Crystal & Symmetry & Functional & Result \\
\hline
CaZrSe3 & P21/m & r²SCAN & volume of the conventional unit cell 281.5 Å³; number of atoms in the cell 10; volume per atom 28.15 Å³ \\
zinc blende CdTe & F$\bar{4}$3m & PET-OMat-S (machine-learned potential) & unit cell volume (8 atoms) 291.1 Å³ \\
CuAl3As2Se2 & P-4m2 & r²SCAN & unit-cell volume 177.9 Å³; number of formula units Z 1 \\
Nb$_2$IrS$_6$ & C2/m & rev-vdW-DF2 & volume of the conventional unit cell (18 atoms) 346.2 Å³ \\